ordered W0.5Mo0.5S3 in P3m1, trigonal | PBEsol | conventional cell volume (24 atoms) 618.6 Å³ | volume per atom 25.78 Å³
WCu6Al5 in Cmmm, orthorhombic | r2SCAN | cell volume 316.0 Å³ | number of formula units Z 2
Zn2GaCr3Se8 in R-3m | r2SCAN | unit cell volume (hexagonal axes) 887.0 Å³ | number of atoms in the cell 42
PbGa2H2 in P-3m1, trigonal | PBEsol | unit cell volume 75.04 Å³ | number of atoms in the cell 5 | volume per atom 15.01 Å³
GeSi2O6 in C2, monoclinic | rigid-ion Morse (force field) | unit cell volume (18 atoms) 247.4 Å³
CdHgZnS3 in P21, monoclinic | SevenNet-0 (machine-learned potential) | unit cell volume 292.7 Å³ | number of formula units Z 2
Zn2FeRu(P2O7)2 in P-1, triclinic | r2SCAN+rVV10 | cell volume V (44 atoms) 488.8 Å³
Ra(N3)2 in P21/m | r2SCAN | unit cell volume (Z = 2) 243.3 Å³